Q: What does r2SCAN give for NiRu3Rh2 (P-1)?
A: The ρ × λ (worst axis) is 11.9 ×10⁻¹⁶ Ω m² and the spin polarization of the current is -11 %.

Task: estimate the r2SCAN result for LaCoGe3 (lanthanum cobalt germanide) (Cmmm, #65).
Answer: ρ × λ (worst axis) 46.7 ×10⁻¹⁶ Ω m² and spin polarization of the current 13 %